Calculations on intermetallic Y3Ni2AuIn3 [P-62m] with DFT-r2SCAN yield an average Bader charge of Y of 1.62 e, an average Bader charge of Ni of -1.25 e, an average Bader charge of Au of -1.36 e and an average Bader charge of In of -0.33 e.
With r²SCAN+rVV10 shifted to the HSE06 gap, we obtain for (NH4)2TiP4O13 [P-1] a refractive index at 589 nm in a direction 48° from the b axis of 1.65, a refractive index at 589 nm at 42° to the c axis of 1.67 and a RI at 589 nm (vibration direction 32° from a) of 1.71.
Calculations on Gd_Pd in CuPdSbS3 [P2_12_12_1] (at the defect's most favorable μ limit) with r²SCAN with HSE06 band edges (remark: further charges may be stable) yield a formation energy at the VBM for charge state 0 of 2.54 eV.
With r²SCAN+rVV10, we obtain for C19H19NO [Cc] an E above hull of 162 meV atom⁻¹, an atomisation energy per atom of 5.03 eV/atom and a ρ_calc of 1.35 g/cm3.
With a dielectric-dependent hybrid+SOC, we obtain for the KxNa1−xTaO3 (x = 0.5)/AgTaO3 heterojunction, strained to K0.5Na0.5TaO3 (001) a valence-band offset (K0.5Na0.5TaO3 minus AgTaO3) of -0.729 eV, a theoretical Eg(K0.5Na0.5TaO3) of 3.946 eV and a theoretical Eg(AgTaO3) of 3.321 eV.
Calculations on Sr2CuAl [R3m] (on the lattice of Sr2PtAl) with DFT-HSE06 (remark: without LO-TO splitting) yield a top zone-centre optical mode of 249 cm^-1.
With DFT-r2SCAN, we obtain for Zr2MoO4(PO4)2 [Pbcn] a splitting of the top two valence bands of 0.00 eV.
Calculations on Rb2TaBr6 [Fm-3m] with r²SCAN+rVV10 yield a μ_0M_s of 0.041 T.
Calculations on electrons in Sb2SeS2 [R-3m] with r²SCAN+SOC (remark: The undoped crystal's own electrons and holes change the coefficient by 10 μV/K or more up to 10¹⁸ per cm³ at 600 K and up to 10¹⁹ at 900 K, and the second set's often at heavier doping and lower temperature too. Those values hang on the gap, and on giving electrons and holes the same relaxation time. r2SCAN usually makes a gap too narrow. HSE06 gives these bands a gap of 0.76 eV) yield a maximum power factor divided by relaxation time at 300 K of 13 ×10¹⁰ W/(m K² s), a maximum power factor divided by relaxation time at 600 K of 36 ×10¹⁰ W/(m K² s) and a maximum power factor divided by relaxation time at 900 K of 56 ×10¹⁰ W/(m K² s).
With DFT-r2SCAN, we obtain for intermetallic Ba8AgIn2 [C2/m] a largest sphere-integrated spin magnetisation of 0.06 Bohr magnetons.
Calculations on YCuZn [P-62m] with DFT-r2SCAN yield a wavelength of the dip in R(λ) of 630 nm and a reflectance R(λ_dip) of 47 %.
Calculations on Cu_i in Bi2S6O21 [P-1] with DFT-HSE06 (remark: further charges may be stable) yield a charge-state transition level (2+/+) referenced to the VBM of 2.58 eV, a charge-state transition level (2+/+) under the CBM of 3.44 eV, a charge-state transition level (+/-) referenced to the VBM of 3.68 eV and a charge-state transition level (+/-) under the CBM of 2.34 eV.
Calculations on Cs3In2Cl9 (cesium indium chloride) [R-3c] (calculated at 300 K) with r²SCAN+rVV10 yield a lattice contribution to the thermal conductivity parallel to a of 0.53 W/mK, a lattice thermal conductivity along the b axis of 0.53 W/mK and a κL along c of 0.47 W/mK.
With DFT-r2SCAN, we obtain for Rb3CoRh2Se6 (rubidium cobalt rhodium selenide) [C2/m] an effective mass of holes in the b direction of 1.2 m_e, a hole effective mass along the a axis of 1.2 m_e and a mh* (⊥ ab plane) of 3.0 m_e.
Calculations on TiRuNiAl [P4mm] with DFT-r2SCAN (remark: without LO-TO splitting) yield a top zone-centre optical mode of 417 cm^-1.
Calculations on Co4Ni [Immm] with PET-OMat-S (machine-learned potential) yield an average volume per atom of 11 A^3/atom.
With DFT-r2SCAN, we obtain for Ca2Zn2In [C2/m] a resistivity–mean free path product along the worst axis of 27.0 ×10⁻¹⁶ Ω m².
With DFT-r2SCAN, we obtain for K2HfGe2O7 [C2/c] a hole effective mass along the a axis of 2.4 m_e, an effective mass of holes in the b direction of 4.7 m_e and a mh* (⊥ ab plane) of 14 m_e.
Calculations on Ag_In in non-crystalline indium-gallium-zinc-oxygen (14.3 at.% In, 14.3 at.% Ga, 14.3 at.% Zn and 57.1 at.% O) (mean value for the sites sampled) with DFT-HSE06 (remark: this method failed its lab check; a learned potential made the glass; only 3 of 6 sites gave a value) yield an effective electron–electron correlation energy U (charge state 0) of 1.20 eV.
With r²SCAN+rVV10, we obtain for Li2YNpTe4 [P2/m] a theoretical lowest direct bandgap of 0.64 eV.
Calculations on Si_Bi (3-fold site) in laitakarite (Bi4Se3) (1-in-16 replacement) with r²SCAN+rVV10 yield a unit-cell edge length a of 4.248 Å, a c of 40.63 Å, a ⟨dNN⟩ (dopant site, 3-fold coordination) of 2.679 Å and a relative change in mean atomic volume of -1.138 %.
With PET-MAD-S 1.6 (machine-learned potential), we obtain for intermetallic V5Tl [Cmmm] (remark: without LO-TO splitting) a top zone-centre optical mode of 292 cm^-1.
Calculations on intermetallic YPd2Ag [P4/mmm] with DFT-r2SCAN yield an average Bader charge of Y of 1.74 e, an average Bader charge of Pd of -0.71 e and an average Bader charge of Ag of -0.32 e.
Calculations on a random substitutional alloy of HfxNb1−xO2 (x = 0.625) [P2_1/c] with DFT-r2SCAN yield an average first-neighbour Hf–O interatomic distance of 2.14 Å and an average first-neighbour Nb–O interatomic distance of 2.12 Å.
Calculations on NbRu (110)/WSe2 (0001) with r²SCAN+rVV10 with HSE06 band edges (remark: this method failed a lab check: a barrier's change between two metals on one substrate) yield an n-SBH of 0.558 eV and a p-SBH of 0.858 eV.
With r²SCAN+U, we obtain for Sr2FeSbO6 [P2_1/c] a mean force-constant self-term for Sr of 107 N/m, a mean force-constant self-term for Fe of 230 N/m, a mean force-constant self-term for Sb of 596 N/m and a mean force-constant self-term for O of 184 N/m.
Calculations on the TbNiSb (110)/GaSb (110) interface with r²SCAN+rVV10 with HSE06 band edges (remark: 4f levels left out) yield a valence-band offset (TbNiSb minus GaSb) of 0.28 eV and a conduction-band offset (TbNiSb minus GaSb) of 0.11 eV.
With DFT-r2SCAN, we obtain for intermetallic Ti6RhSn2 [P-62m] a wavelength of the dip in R(λ) of 510 nm and a reflectance R(λ_dip) of 47 %.
Calculations on intermetallic Ca2Mg3Au2Al [Cm] with DFT-r2SCAN yield a N(EF) with SOC of 0.48 per eV per atom.
With r²SCAN+rVV10, we obtain for monolayer MoS2 on Mo(110) an energy per unit area to separate the interface into unrelaxed slabs of 1.869 J/m2, a vertical distance between the monolayer and the surface of 2.345 Å, a contact work function of 4.700 eV and a vacuum level with the sheet relative to that without it of 0.171 eV.
Calculations on K4Ba4Hg4Bi3Sb [P-43m] with DFT-HSE06 yield a hole eff. mass (directional harmonic avg.) of 0.295 m_e and a ΔE_mix vs. F-43m KBaHgBi and F-43m KBaHgSb of 0.102 meV atom⁻¹.
With DFT-r2SCAN, we obtain for intermetallic Ti2MoAl [P4/mmm] an imaginary part of the interband dielectric function at 3 eV of 23 and an imaginary part of the interband dielectric function at 5 eV of 9.7.